Computed values

crystal & symmetry & theory & Debye temperature ΘD from the average sound velocity [K] \\
\hline
LiHg2GaSe4 (lithium mercury gallium selenide) & I-4, No. 82 & WC & 164.8 \\
Sb6O8S & R-3, No. 148 & GGA-PBEsol & 261.7 \\
Ba4ZnBi5 intermetallic & C2/m, No. 12 & r2SCAN meta-GGA & 145.0 \\
Sr2Hf3O8 (strontium hafnium oxide) & C2/m, No. 12 & SevenNet-l3i5 (machine-learned potential) & 349.0 \\
Ni3PdAu2Zn2 & Fmmm & SevenNet-l3i5 (machine-learned potential) & 263.5 \\
W3Fe intermetallic & R-3m, No. 166 & GGA-PBEsol & 358.3 \\
SrCa3Hg2Ge2 (strontium calcium mercury germanide) & P-4m2, No. 115 & MACE-MPA-0 (machine-learned potential) & 228.2 \\
In3Ga2NAs4 & Cm, No. 8 & PET-OMAD-S (machine-learned potential) & 272.5 \\